{"formula": "gamma-MnO2", "sg": "C2/m", "xc": "HSE06", "remark": "not the ground state", "net moment [μB/formula unit]": 3.0}
{"formula": "Rh2TiSn", "sg": "Fm-3m", "xc": "r2SCAN", "net moment [μB/formula unit]": 0.99}